Calculated properties

Q: What does PET-MAD-S 1.6 (machine-learned potential) give for In₃Ga₂AlN₆ (P3m1, no. 156)?
A: The volume of the unit cell is 159.1 Å³ and the number of formula units Z is 1.

Task: estimate the PET-OMAD-S (machine-learned potential) result for GaYN₂ (Cm, no. 8).
Answer: volume of the unit cell (24 atoms) 338.5 Å³

Q: What does SevenNet-l3i5 (machine-learned potential) give for Ga₂S₂Te (I4₁md, no. 109)?
A: The volume of the unit cell is 543.1 Å³, the number of formula units Z is 4 and the volume per atom is 27.15 Å³.

Q: What does MACE-MPA-0 (machine-learned potential) give for Pb₂CuO₃ (Immm, no. 71)?
A: The volume of the unit cell (12 atoms) is 187.6 Å³.

Task: estimate the DFT-HSE06 result for NiPt5Cu4Ga2 (C2/m).
Answer: volume of the unit cell 323.9 Å³ and number of atoms in the cell 24

Task: estimate the DFT-r2SCAN result for Sr₃ZrF₁₀ (Cmcm, no. 63).
Answer: volume of the unit cell (Z = 4) 773.9 Å³

Task: estimate the r²SCAN+SOC result for Ga₂B₂AsP₃ (Pm, no. 6).
Answer: volume of the unit cell 129.4 Å³ and number of atoms in the cell 8

Q: What does DFT-r2SCAN give for CaAl2Si6O16 (P1)?
A: The volume of the unit cell is 331.5 Å³ and the number of formula units Z is 1.

Task: estimate the SevenNet-l3i5 (machine-learned potential) result for Cu₂Zn₃O₅ (R3m, no. 160).
Answer: volume of the unit cell (hexagonal axes, 30 atoms) 364.0 Å³ and volume per atom 12.13 Å³

Q: What does MACE-MPA-0+D3(BJ) (machine-learned potential) give for NaZn₂GaO₄ (I-42m, no. 121)?
A: The volume of the unit cell is 200.9 Å³, the number of atoms in the cell is 16 and the volume per atom is 12.55 Å³.

Q: What does DFT-r2SCAN give for ZnHfO3 (R-3)?
A: The volume of the unit cell (hexagonal axes, Z = 6) is 345.9 Å³.

Task: estimate the DFT-r2SCAN result for Sr₃Ag₁₁ (Immm, no. 71).
Answer: volume of the unit cell (28 atoms) 635.6 Å³ and volume per atom 22.70 Å³

Q: What does r²SCAN+rVV10 give for Cs₂Hg₂CdTe₄ (Ibam, no. 72)?
A: The volume of the unit cell (36 atoms) is 1380 Å³.

Task: estimate the HSE06+D3 result for Na₃BP₂ (P2₁/c, no. 14).
Answer: volume of the unit cell 517.0 Å³ and number of formula units Z 4

Q: What does DFT (LDA) give for MgNi2Zn (Fm-3m)?
A: The volume of the unit cell is 188.2 Å³ and the number of atoms in the cell is 16.

Task: estimate the DFT-r2SCAN result for SbAl (Pmmn, no. 59) (remark: doubtful: it relaxed to a cell whose proportions differ from the given one's by over 8%).
Answer: volume of the unit cell (4 atoms) 103.3 Å³

Task: estimate the r²SCAN+rVV10 result for Mg2In2SeS4 (P-3m1).
Answer: volume of the unit cell (Z = 1) 206.3 Å³ and volume per atom 22.92 Å³

Q: What does DFT-PBEsol give for ordered In₀.₂₅Ga₀.₇₅P (P-4m2, no. 115)?
A: The volume of the unit cell is 170.6 Å³ and the number of atoms in the cell is 8.

Q: What does BEEF-vdW give for BaLaRh₂Ge₂ (P4mm, no. 99)?
A: The volume of the unit cell (Z = 1) is 146.3 Å³ and the volume per atom is 24.38 Å³.

Q: What does r²SCAN+U give for NiRh₃O₈ (Fmmm, no. 69)?
A: The volume of the unit cell (Z = 16) is 1958 Å³.

Q: What does DFT-r2SCAN give for La2O (P4/mmm)?
A: The volume of the unit cell is 69.24 Å³ and the number of atoms in the cell is 3.

Q: What does DFT-r2SCAN give for CePdSb (P6₃/mmc, no. 194)?
A: The volume of the unit cell (6 atoms) is 149.2 Å³.

Task: estimate the DFT-HSE06 result for Mg2CdZnSe4 (I-42m).
Answer: volume of the unit cell (16 atoms) 418.1 Å³

Task: estimate the SevenNet-l3i5 (machine-learned potential) result for LiNiO₆Br (P312, no. 149).
Answer: volume of the unit cell 97.52 Å³ and number of formula units Z 1